First-principles data

| crystal | symmetry | case | method | remark | substitution energy [eV] |
|---|---|---|---|---|---|
| TaNb2WS8 | Pmm2, orthorhombic | antimony dopant on a sulfur site (Sb_S) (next to 1 Nb and 2 Ta), 1 out of 16 | SevenNet-0 (machine-learned potential) | doubtful: it includes the strain energy of another functional's geometry | 1.20 |
| ordered Sn0.2Ge0.8S0.4Te0.6 | Cm, monoclinic | selenium dopant on a sulfur site (Se_S) (3-fold site), 1 out of 6 | SevenNet-l3i5 (machine-learned potential) | - | -0.05 |